Ca3Hf2O7 (I4/mmm, No. 139) | DFT-HSE06 | density 5.858 g/cm³ | mean distance to the nearest neighbour 2.133 Å | lattice constant a 4.078 Å | lattice constant c 20.09 Å | mean distance from the Ca site to its first shell of neighbours 2.785 Å
SrV2F12 (P-4m2, No. 115) | r²SCAN+rVV10 | density 3.16 g/cm³
Nd3Se4 (I-43d, No. 220) | r²SCAN+rVV10 | density 7.07 g/cm³
amorphous arsenic-tellurium-selenium (37 at.% As, 40 at.% Te and 23 at.% Se) | r²SCAN+rVV10 (remark: a learned potential made the glass) | density 5.09 g/cm³
TmAG (Ia-3d, No. 230) | HSE06+D3 | density 6.73 g/cm³ | energy above competing phases 4 meV/atom; vs observed: density 6.48 g/cm³ (garnet)
Cu3NiSe4 (I-42m, No. 121) | DFT-r2SCAN | density 5.89 g/cm³
r-BN (R3m) | optB86b-vdW | density 2.32 g/cm³ | energy above competing phases 7 meV/atom; vs observed: density 2.25 g/cm³ (rhombohedral)
NbTaCo3Ir (R3m, No. 160) | DFT-PBEsol | density 13.59 g/cm³ | mean distance to the nearest neighbour 2.511 Å | lattice constant a 4.731 Å | lattice constant c 12.15 Å | mean distance from the Nb site to its 16 nearest neighbours 2.852 Å
Na2CO3 (C2/m) | DFT-r2SCAN | density 2.61 g/cm³; vs observed: density 2.54 g/cm³ (298 K)
La2Zn3Sn (Fmmm, No. 69) | DFT-r2SCAN | density 6.65 g/cm³
amorphous Zr7.7Si7Te18.7O66.7 | r²SCAN+rVV10 (remark: a learned potential made the glass) | density 4.879 g/cm³ | Young's modulus 63.272 GPa | mean coordination of the cations 4.537 | mean bond length 1.946 Å | formation energy -2.064 eV/atom
AlMo4S8 (F-43m) | DFT-r2SCAN | density 4.73 g/cm³ | energy above competing phases -26 meV/atom | cohesive energy 4.83 eV/atom
SiS3 (P21/c, No. 14) | r²SCAN+rVV10 | density 2.17 g/cm³ | energy above competing phases 84 meV/atom | cohesive energy 3.99 eV/atom
NiPtAu2Ag4 (Pm), 1 + 1 superlattice | DFT-r2SCAN | density 13.83 g/cm³ | mean distance to the nearest neighbour 2.775 Å | lattice constant a 4.863 Å | lattice constant b 2.858 Å | lattice constant c 9.490 Å | β of the conventional cell 100.7 °
Nb6MoB8C3 (P-3m1) | DFT-r2SCAN | density 7.30 g/cm³ | energy above competing phases 60 meV/atom | cohesive energy 7.11 eV/atom | states at Fermi level 0.30 per eV per atom
TlYTe4 (P4/mcc, No. 124) | r²SCAN+rVV10 | density 6.89 g/cm³ | energy above competing phases -10 meV/atom | cohesive energy 3.62 eV/atom
ordered AuIn0.5Ga0.5O2 (P-3m1, No. 164) | DFT-r2SCAN | density 9.99 g/cm³ | energy above competing phases 70 meV/atom | cohesive energy 4.13 eV/atom
TmAgTe2 (P-3m1) | r²SCAN+rVV10 | density 7.99 g/cm³ | energy above competing phases 5 meV/atom; vs observed: TmAgTe2 (trigonal, CuScS2 type, P3m1): density 7.93 g/cm³ (X-ray)
BaBiSnF7 (P21/c) | DFT-r2SCAN | density 5.99 g/cm³ | energy above competing phases 13 meV/atom | cohesive energy 4.41 eV/atom
MgCoSb6 (C2/m, No. 12) | r²SCAN+rVV10 | density 6.34 g/cm³ | energy above competing phases 117 meV/atom | cohesive energy 3.01 eV/atom | states at Fermi level 0.23 per eV per atom
CuSc2O4 (I41/amd) | DFT-r2SCAN | density 4.38 g/cm³ | energy above competing phases 175 meV/atom | cohesive energy 6.13 eV/atom
MnPdGe2 (Cmc21, No. 36) | DFT-r2SCAN | density 7.36 g/cm³ | energy above competing phases 49 meV/atom | cohesive energy 4.03 eV/atom | states at Fermi level 0.34 per eV per atom
amorphous Si26.2Ca5.7Al3.9O64.1 | r²SCAN+rVV10 (remark: a learned potential made the glass) | density 2.410 g/cm³ | Young's modulus 68.030 GPa | mean coordination of the cations 4.300 | mean bond length 1.803 Å | formation energy -3.061 eV/atom
AlFeO3 (R-3c, No. 167) | DFT-r2SCAN | density 4.273 g/cm³ | mean distance to the nearest neighbour 1.792 Å | lattice constant a 5.067 Å | lattice constant c 13.72 Å | mean distance from the Al site to its 3 nearest neighbours 1.734 Å